Calculated properties

MoCoNi2O6 (P2/c) was studied in r2SCAN+U, where its volume of the conventional unit cell (20 atoms) equals 217.4 Å³.